r2SCAN+rVV10 gives monoclinic TaNi2Se2S (space group P2_1/m) a bulk modulus B_0 of 46 GPa.

PET-OMat-S+D3(BJ) (machine-learned potential) gives wurtzite InAs (space group P6_3mc) a bulk modulus B_0 of 53 GPa. When InAs (zincblende, F-43m) is measured, the bulk modulus is 60 GPa.

DFT (PBEsol) gives gamma′-Ni3Al (space group Pm-3m) (+1.6% uniaxial strain along [111]) an atomic volume of 11.0 Å^3/atom.

r2SCAN meta-GGA gives monoclinic Nb2P4O15 (space group P2_1) a powder d_eff of 0.48 pm/V, a max. d_SHG (all polarizations parallel) of 0.70 pm/V and a Miller's rule coefficient Δ of 0.076 pm/V.

r2SCAN meta-GGA predicts that triclinic EuNpO4(OH)·H2O (space group P-1) has a worst-axis ρ_0λ of 610 ×10⁻¹⁶ Ω m² and a current spin polarisation P of 100 %.

HSE06+SOC predicts that half-Heusler NbRhSn has a carrier concentration n = p in the undoped material at 900 K of 6.9e+16 cm^-3.

r2SCAN meta-GGA predicts that a neutral hafnium vacancy (VHf) in tetragonal HfCuGe (space group I4/mmm) (Hf-rich chemical potentials) has an unrelaxed defect formation energy of 3.93 eV and a net moment change of 0.0 μ_B.

r2SCAN meta-GGA predicts that tetragonal Sr3TiVO7 (space group I4mm) has a T_N of 103 K, a magnetic transition temperature from mean-field theory (MFT) of 240 K, a Weiss constant θ of -234 K, a spin-wave bandwidth of 144 meV, a maximum magnon propagation speed of 61 km/s and a lowest spin-wave speed c_min of 0.00 km/s.